{"formula": "Er2Zn(SO4)2(TeO3)2", "sg": "P-1", "xc": "r²SCAN", "shortest S–O bond length [Å]": 1.47, "shortest Te–O bond length [Å]": 1.88, "shortest Zn–O bond length [Å]": 2.02, "shortest Er–O bond length [Å]": 2.22}